DFT results

r2SCAN predicts that CaTa6Sn6 [P6/mmm, no. 191] has a ħω_p (intraband, unscreened) of 2.76 eV, a minimum unscreened plasma energy over polarizations of 1.94 eV, an energy of the lowest-lying plasmon of 17.08 eV, a percentage of solar radiation absorbed by an opaque slab of 45 %, a visible transmittance T_vis at a film thickness of 10 nm of 27 % and a hyperbolic bandwidth of 0.00 eV. r2SCAN predicts that MnFe4Al3 [P4/mmm] has a ħω_p (intraband, unscreened) of 2.52 eV, a minimum unscreened plasma energy over polarizations of 2.44 eV, an energy of the lowest-lying plasmon of 18.04 eV, a percentage of solar radiation absorbed by an opaque slab of 43 %, a visible transmittance T_vis at a film thickness of 10 nm of 21 % and a hyperbolic bandwidth of 0.00 eV. r2SCAN predicts that Ti2RhGe2 [P4/mbm, no. 127] has a ħω_p (intraband, unscreened) of 1.90 eV, a minimum unscreened plasma energy over polarizations of 1.35 eV, an energy of the lowest-lying plasmon of 17.83 eV, a percentage of solar radiation absorbed by an opaque slab of 48 %, a visible transmittance T_vis at a film thickness of 10 nm of 22 % and a hyperbolic bandwidth of 0.00 eV. r2SCAN predicts that alpha-Co2Si has a ħω_p (intraband, unscreened) of 3.06 eV, a percentage of solar radiation absorbed by an opaque slab of 42 %, a visible transmittance T_vis at a film thickness of 10 nm of 23 % and a mean imaginary dielectric constant ε₂ due to interband transitions at wavelengths of 800 to 2500 nm of 41. r2SCAN predicts that Rh2CuAl8 [C2/m, no. 12] has a ħω_p (intraband, unscreened) of 4.54 eV, a minimum unscreened plasma energy over polarizations of 3.86 eV, an energy of the lowest-lying plasmon of 18.10 eV, a percentage of solar radiation absorbed by an opaque slab of 39 %, a visible transmittance T_vis at a film thickness of 10 nm of 20 % and a hyperbolic bandwidth of 0.00 eV. r2SCAN gives BaAgAu2Ga [I-4m2] a ħω_p (intraband, unscreened) of 4.92 eV, a minimum unscreened plasma energy over polarizations of 3.90 eV, an energy of the lowest-lying plasmon of 9.45 eV, a Q_LSP (−ε′/ε″) at 633 nm of 0.73, a percentage of solar radiation absorbed by an opaque slab of 34 % and a visible transmittance T_vis at a film thickness of 10 nm of 35 %. r²SCAN+rVV10 gives Y6InTe5 [C2/m] a ħω_p (intraband, unscreened) of 3.93 eV, a minimum unscreened plasma energy over polarizations of 3.82 eV, an energy of the lowest-lying plasmon of 15.54 eV, a percentage of solar radiation absorbed by an opaque slab of 58 %, a visible transmittance T_vis at a film thickness of 10 nm of 47 % and a hyperbolic bandwidth of 0.00 eV. r2SCAN gives Y8As4PS3 [R-3m, no. 166] a ħω_p (intraband, unscreened) of 4.53 eV, an energy of the lowest-lying plasmon of 1.50 eV, an above-plasmon transparency window width of 0.28 eV, a percentage of solar radiation absorbed by an opaque slab of 57 %, a visible transmittance T_vis at a film thickness of 10 nm of 64 % and a hyperbolic bandwidth of 0.00 eV. r2SCAN predicts that Ba2Ag3In4Sn [P-4m2, no. 115] has a ħω_p (intraband, unscreened) of 4.27 eV, a minimum unscreened plasma energy over polarizations of 3.01 eV, an energy of the lowest-lying plasmon of 10.28 eV, a Q_LSP (−ε′/ε″) at 633 nm of 0.33, a percentage of solar radiation absorbed by an opaque slab of 38 % and a visible transmittance T_vis at a film thickness of 10 nm of 30 %. r2SCAN gives ZrRh2Al5 [I4/mmm] a ħω_p (intraband, unscreened) of 3.53 eV, a minimum unscreened plasma energy over polarizations of 2.55 eV, an energy of the lowest-lying plasmon of 17.75 eV, a percentage of solar radiation absorbed by an opaque slab of 47 %, a visible transmittance T_vis at a film thickness of 10 nm of 23 % and a hyperbolic bandwidth of 0.00 eV. r2SCAN predicts that Ta10Ga6C [P-31m] has a ħω_p (intraband, unscreened) of 3.12 eV, a minimum unscreened plasma energy over polarizations of 2.08 eV, an energy of the lowest-lying plasmon of 20.31 eV, a percentage of solar radiation absorbed by an opaque slab of 46 %, a visible transmittance T_vis at a film thickness of 10 nm of 18 % and a hyperbolic bandwidth of 0.00 eV. r2SCAN gives Ca2Ni2Sn [C2/c, no. 15] a ħω_p (intraband, unscreened) of 3.05 eV, a minimum unscreened plasma energy over polarizations of 2.30 eV, an energy of the lowest-lying plasmon of 12.27 eV, a Q_LSP (−ε′/ε″) at 633 nm of 0.24, a percentage of solar radiation absorbed by an opaque slab of 43 % and a visible transmittance T_vis at a film thickness of 10 nm of 33 %. r2SCAN predicts that La2Rh3CuAs4 [P-4m2, no. 115] has a ħω_p (intraband, unscreened) of 3.81 eV, a minimum unscreened plasma energy over polarizations of 2.24 eV, an energy of the lowest-lying plasmon of 16.13 eV, a percentage of solar radiation absorbed by an opaque slab of 47 %, a visible transmittance T_vis at a film thickness of 10 nm of 40 % and a hyperbolic bandwidth of 0.00 eV. r2SCAN gives Ba3Ir3In [Cmcm, no. 63] a ħω_p (intraband, unscreened) of 2.31 eV, a minimum unscreened plasma energy over polarizations of 1.61 eV, an energy of the lowest-lying plasmon of 10.74 eV, a percentage of solar radiation absorbed by an opaque slab of 51 %, a visible transmittance T_vis at a film thickness of 10 nm of 31 % and a hyperbolic bandwidth of 0.00 eV. r2SCAN gives Zr2MoSi2 [P4/mbm, no. 127] a ħω_p (intraband, unscreened) of 2.55 eV, an energy of the lowest-lying plasmon of 18.88 eV, a percentage of solar radiation absorbed by an opaque slab of 45 %, a visible transmittance T_vis at a film thickness of 10 nm of 21 %, a hyperbolic bandwidth of 0.00 eV and a mean imaginary dielectric constant ε₂ due to interband transitions at wavelengths of 800 to 2500 nm of 37. r2SCAN gives Ni3Ge2 [R-3m] a ħω_p (intraband, unscreened) of 2.67 eV, a minimum unscreened plasma energy over polarizations of 2.51 eV, an energy of the lowest-lying plasmon of 18.71 eV, a Q_LSP (−ε′/ε″) at 633 nm of 0.56, a percentage of solar radiation absorbed by an opaque slab of 39 % and a visible transmittance T_vis at a film thickness of 10 nm of 28 %. r2SCAN gives Mo2NiRh6 [C2/m, no. 12] a ħω_p (intraband, unscreened) of 3.74 eV, a minimum unscreened plasma energy over polarizations of 3.58 eV, an energy of the lowest-lying plasmon of 9.67 eV, a Q_LSP (−ε′/ε″) at 633 nm of 0.26, a percentage of solar radiation absorbed by an opaque slab of 26 % and a visible transmittance T_vis at a film thickness of 10 nm of 7 %. r2SCAN gives BaMgSn3 [I4mm, no. 107] a ħω_p (intraband, unscreened) of 5.20 eV, a minimum unscreened plasma energy over polarizations of 1.45 eV, an energy of the lowest-lying plasmon of 11.15 eV, a percentage of solar radiation absorbed by an opaque slab of 41 %, a visible transmittance T_vis at a film thickness of 10 nm of 21 % and a hyperbolic bandwidth of 0.70 eV. r2SCAN gives ZrTi4N6 [Cmcm, no. 63] a ħω_p (intraband, unscreened) of 3.15 eV, a minimum unscreened plasma energy over polarizations of 1.74 eV, an energy of the lowest-lying plasmon of 13.02 eV, a percentage of solar radiation absorbed by an opaque slab of 60 %, a visible transmittance T_vis at a film thickness of 10 nm of 62 % and a hyperbolic bandwidth of 0.00 eV. r2SCAN predicts that TiMoZn6 [P4/mmm] has a ħω_p (intraband, unscreened) of 3.92 eV, a minimum unscreened plasma energy over polarizations of 3.28 eV, an energy of the lowest-lying plasmon of 15.00 eV, a percentage of solar radiation absorbed by an opaque slab of 51 %, a visible transmittance T_vis at a film thickness of 10 nm of 30 % and a hyperbolic bandwidth of 0.00 eV. r2SCAN gives Mg3PtAl3Si2 [P-62m, no. 189] a ħω_p (intraband, unscreened) of 4.39 eV, a minimum unscreened plasma energy over polarizations of 3.91 eV, an energy of the lowest-lying plasmon of 16.57 eV, a percentage of solar radiation absorbed by an opaque slab of 45 %, a visible transmittance T_vis at a film thickness of 10 nm of 15 % and a hyperbolic bandwidth of 0.00 eV. r2SCAN gives Ca3ZnAl3Si2 [P-62m, no. 189] a ħω_p (intraband, unscreened) of 3.29 eV, a minimum unscreened plasma energy over polarizations of 3.12 eV, an energy of the lowest-lying plasmon of 13.83 eV, a Q_LSP (−ε′/ε″) at 633 nm of 0.07, a percentage of solar radiation absorbed by an opaque slab of 43 % and a visible transmittance T_vis at a film thickness of 10 nm of 18 %. r2SCAN gives Ta14WIr [Cmmm, no. 65] a ħω_p (intraband, unscreened) of 5.62 eV, a minimum unscreened plasma energy over polarizations of 4.39 eV, an energy of the lowest-lying plasmon of 22.62 eV, a Q_LSP (−ε′/ε″) at 633 nm of 0.16, a percentage of solar radiation absorbed by an opaque slab of 35 % and a visible transmittance T_vis at a film thickness of 10 nm of 24 %. r2SCAN predicts that UNi4In [F-43m, no. 216] has a ħω_p (intraband, unscreened) of 2.09 eV, an energy of the lowest-lying plasmon of 14.62 eV, a percentage of solar radiation absorbed by an opaque slab of 44 %, a visible transmittance T_vis at a film thickness of 10 nm of 21 % and a mean imaginary dielectric constant ε₂ due to interband transitions at wavelengths of 800 to 2500 nm of 41.